| Formula | Space group | Method | Atomic volume [Å^3/atom] |
|---|---|---|---|
| NbWAl | Imma | DFT-HSE06 | 16 |